CaB2C6 in Fmm2 by DFT (r2SCAN) -> cell volume V (Z = 4) 411.5 Å³, volume per atom 11.43 Å³
K2ZrH6 in P-62m by WC -> cell volume V (Z = 1) 112.9 Å³, volume per atom 12.54 Å³
antiperovskite Fe3CuN by DFT (r2SCAN) -> cell volume V 54.33 Å³, number of atoms in the cell 5
Ti2Sb in I4/mmm, no. 139 by PET-OMat-S (machine-learned potential) -> cell volume V 228.7 Å³, number of formula units Z 4
TiGeSi in C2/c by DFT (PBEsol) -> cell volume V 175.5 Å³, number of formula units Z 4, volume per atom 14.63 Å³
La4Cs4SeS3Te4 in R3m, no. 160 by hybrid DFT (HSE06) -> cell volume V (hexagonal axes) 1836 Å³, number of formula units Z 3
Fe2PI in R-3m by DFT (PBEsol) -> cell volume V (hexagonal axes, Z = 3) 184.7 Å³, volume per atom 15.39 Å³
Sn3PbSe4 in Pm-3m, no. 221 by PET-OMAD-S (machine-learned potential) -> cell volume V 214.8 Å³, number of formula units Z 1
CuMg2GeSe4 in I-42m, no. 121 by r2SCAN+rVV10 -> cell volume V (16 atoms) 395.5 Å³
V2Ni4Pt3 in P-1, no. 2 by DFT (r2SCAN) -> cell volume V (Z = 1) 113.8 Å³
ordered Ag2Sb0.5As0.5 in P4mm, no. 99 by optB88-vdW -> cell volume V (6 atoms) 122.9 Å³
Ba2Y2Ni4Ir3 in C2/m by DFT (r2SCAN) -> cell volume V 461.6 Å³, number of atoms in the cell 22
GeSi7 in R3m, no. 160 by DFT (PBEsol) -> cell volume V (hexagonal axes) 488.5 Å³, number of formula units Z 3
YInW2N6 in P21/m, no. 11 by DFT (r2SCAN) -> cell volume V 544.4 Å³, number of atoms in the cell 40
chromium tetrafluoride in I41md, no. 109 by r2SCAN+U -> cell volume V (Z = 4) 239.0 Å³, volume per atom 11.95 Å³
NiPd2Cd in P4/mmm, no. 123 by DFT (PBEsol) -> cell volume V 58.12 Å³, number of atoms in the cell 4, volume per atom 14.53 Å³
MnCo2Ni in P4mm, no. 99 by DFT (PBE) -> cell volume V 43.68 Å³, number of formula units Z 1
La2WO6 in P212121, no. 19 by DFT (r2SCAN) -> cell volume V (Z = 4) 535.0 Å³, volume per atom 14.86 Å³
anatase-type ZrO2 in I41/amd by MACE-MPA-0 (machine-learned potential) -> cell volume V 179.9 Å³, number of formula units Z 4, volume per atom 14.99 Å³
Ba2B10O17 in P-1, no. 2 by PBE+D3 -> cell volume V 633.9 Å³, number of atoms in the cell 58
Cs2LiCeBr6 in Fm-3m by r2SCAN+rVV10 -> cell volume V 1384 Å³, number of atoms in the cell 40
YCu3P in I4mm, no. 107 by DFT (r2SCAN) -> cell volume V (10 atoms) 152.0 Å³
CsNbMoN4 in F-43m, no. 216 by DFT (r2SCAN) -> cell volume V (Z = 4) 654.4 Å³, volume per atom 23.37 Å³
beryllium metaphosphate in I-42d, no. 122 by DFT (r2SCAN) -> cell volume V 437.8 Å³, number of atoms in the cell 36, volume per atom 12.16 Å³